Computed values

At the r2SCAN+rVV10 level, orthorhombic PaO₂F in #63 shows a density of 7.97 g/cm³, an energy above competing phases of 59 meV/atom and a cohesive energy of 7.22 eV/atom.
At the DFT-r2SCAN level, BaAu2H4 in P-3m1 shows a density of 8.36 g/cm³, a cohesive energy of 2.95 eV/atom and a states at Fermi level of 0.083 per eV per atom.
According to DFT-r2SCAN, tetragonal PbAlPt₂Li₄ in #122 has a density of 8.93 g/cm³, a cohesive energy of 3.64 eV/atom and a states at Fermi level of 0.34 per eV per atom.
According to rev-vdW-DF2, mitrofanovite Pt3Te4 in R-3m has a density of 10.90 g/cm³, an energy above competing phases of -8 meV/atom and a states at Fermi level of 0.34 per eV per atom.
According to r2SCAN+rVV10, monoclinic Cr₅Ag₄S₁₀ in #12 has a density of 5.13 g/cm³, an energy above competing phases of 67 meV/atom and a cohesive energy of 3.96 eV/atom.
At the r2SCAN+rVV10 level, ThCl2F2 in Immm shows a density of 5.26 g/cm³, an energy above competing phases of 11 meV/atom and a cohesive energy of 5.66 eV/atom.
According to DFT-r2SCAN, KCdSb in P4/nmm has a density of 4.70 g/cm³ and a cohesive energy of 2.02 eV/atom.
According to r2SCAN+rVV10, monoclinic AlInRb₂F₆ in #8 has a density of 4.19 g/cm³ and a cohesive energy of 4.51 eV/atom.
Measurements on CdGa2S4 (I-4) find a density of 4.03 g/cm³ (defect chalcopyrite). At the DFT-r2SCAN level, cadmium thiogallate (CdGa₂S₄) shows a density of 3.95 g/cm³, an energy above competing phases of -30 meV/atom and a cohesive energy of 3.50 eV/atom.
According to DFT-PBEsol, K2AuSb in Cmcm has a density of 5.03 g/cm³.
At the DFT-r2SCAN level, tetragonal SnGaNi₄Mn₂ in #123 shows a density of 8.64 g/cm³, an energy above competing phases of 15 meV/atom, a cohesive energy of 4.20 eV/atom and a states at Fermi level of 0.47 per eV per atom.
At the r2SCAN+rVV10 level, TlSe-type GaInSe₂ shows a density of 5.63 g/cm³ and a cohesive energy of 3.21 eV/atom.
According to r2SCAN+rVV10, tetragonal CuBaHSe in #129 has a density of 5.85 g/cm³, an energy above competing phases of 259 meV/atom and a cohesive energy of 3.79 eV/atom.
According to r2SCAN+rVV10, orthorhombic CaSnO₄H₂ in #43 has a density of 4.58 g/cm³ and a cohesive energy of 4.74 eV/atom.
At the r2SCAN+rVV10 level, monoclinic Sr₃Li₄Ge₂N₆ in #12 shows a density of 4.43 g/cm³, an energy above competing phases of 36 meV/atom and a cohesive energy of 4.03 eV/atom.
In experiments on ZnGa2Se4 (I-4), the density is 5.21 g/cm³ (defect chalcopyrite, structure assignment uncertain) and a = 5.496, c = 10.99 Å (thiogallate). According to DFT-PBE, defect chalcopyrite ZnGa2Se4 in I-4 has a density of 4.929 g/cm³, a mean distance to the nearest neighbour of 2.462 Å, a lattice constant a of 5.630 Å, a lattice constant c of 11.07 Å and a mean distance from the Ga site to its 4 nearest neighbours of 2.456 Å.
At the r2SCAN+rVV10 level, trigonal Sn₄CdTe₅ in #156 shows a density of 6.21 g/cm³, an energy above competing phases of 12 meV/atom and a cohesive energy of 3.09 eV/atom.
At the DFT-r2SCAN level, cubic GaAgMg₂ in #225 shows a density of 5.14 g/cm³, an energy above competing phases of 41 meV/atom, a cohesive energy of 2.43 eV/atom and a states at Fermi level of 0.30 per eV per atom.
According to r2SCAN+rVV10, Pb5Cr2V2O16 in C2 (no spin) has a density of 6.56 g/cm³ and a cohesive energy of 5.05 eV/atom.
According to optB86b-vdW, Ge2BrCl3 in Pc has a density of 3.31 g/cm³ and an energy above competing phases of 10 meV/atom.
According to r2SCAN+rVV10, trigonal CdTl₂Se₂ in #164 has a density of 8.03 g/cm³, a cohesive energy of 2.80 eV/atom and a states at Fermi level of 0.034 per eV per atom.
At the DFT-r2SCAN level, orthorhombic NiHoGe in #62 shows a density of 9.50 g/cm³, an energy above competing phases of -40 meV/atom and a states at Fermi level of 0.51 per eV per atom.
According to DFT-PBEsol, rhombohedral PbNaF₃ in #161 has a density of 5.89 g/cm³.
As measured, LaNiO3 (perovskite, R-3c) has a density of 7.212 g/cm³ (from unit-cell volume). At the r2SCAN+rVV10 level, LaNiO3 in C2/m shows a density of 6.83 g/cm³, an energy above competing phases of 386 meV/atom and a cohesive energy of 5.71 eV/atom.